Calculated properties

With PET-OMat-S (machine-learned potential), we obtain for LaTaNbRu₃ in No. 139 a volume of the unit cell of 438.5 Å³ and a number of atoms in the cell of 24.